Computed values

formula  symmetry  method  total magnetic moment [μB/formula unit]
FeInGaF6  #5  r2SCAN+U  4.00